Calculated properties

1. Er3Ru2Ge3 (Cmcm, orthorhombic): r2SCAN ΔHf -0.87 eV per atom
2. interface between NiAl (110) and fluorite-type NiSi2 (111): r2SCAN+rVV10 W_sep 2.61 J m⁻², work of adhesion (limited to the metal's work of cohesion) 2.61 J m⁻², equilibrium wetting angle θeq 72 °, equilibrium interfacial distance d0 1.81 Å
3. Nb5As4 (I4/m, tetragonal): r2SCAN Vzz at the As nucleus -6.76 ×10²¹ V/m², EFG asymmetry parameter η at the As site 0.54, magnitude of the As quadrupole coupling constant 50.8 MHz, highest pure quadrupole resonance frequency of arsenic 26.6 MHz
4. YPd5P (P4/mmm, tetragonal): r2SCAN (remark: metallic, and in good metals electrons carry most of the heat) B/G ratio 3.30, P-wave velocity VP 4.76 km/s, shear sound velocity 2.21 km/s, mean acoustic wave velocity 2.49 km/s, θD 293 K, κL,min 0.80 W/m·K
5. Ba6Ti5S15F (C2221): r2SCAN ΔHf -2.12 eV per atom
6. Ba4SeS3 (Cmmm, orthorhombic), p-type carriers: HSE06 + SOC maximum S²σ/τ at 300 K 19 ×10¹⁰ W/(m K² s), maximum S²σ/τ at 600 K 49 ×10¹⁰ W/(m K² s), maximum S²σ/τ at 900 K 71 ×10¹⁰ W/(m K² s)
7. YCd2NpO6 (R3, rhombohedral): r2SCAN+U Np spin moment magnitude (with SOC) 1.75 μ_B, net spin moment with SOC 1.91 μB per formula unit
8. C6H6N2O2S (P-1): rVV10 CBM effective mass 2.52 m_0